DFT results

AgAsCs₂ (space group Cmcm) (biaxially strained by +4.5% in the (001) plane) was studied in DFT-PBEsol, where its V/N equals 37 A^3/atom.